r²SCAN+rVV10 predicts that a-In2O3–SnO2–ZnO–Al2O3 (52.8 mol% In2O3, 28.3 mol% SnO2, 14.2 mol% ZnO, 4.7 mol% Al2O3) (remark: a learned potential made the glass) has an ion-clamped dielectric constant of 4.41 and a static dielectric constant (electronic + ionic) of 15.5.